r²SCAN predicts that RbPdH3 (space group P63/mmc) has a unit cell volume (10 atoms) of 162.4 Å³ and a volume per atom of 16.24 Å³.
r²SCAN+D3(BJ) predicts that In4N3P (space group P-43m) has a cell volume V of 141.0 Å³, a number of formula units Z of 1 and a volume per atom of 17.62 Å³.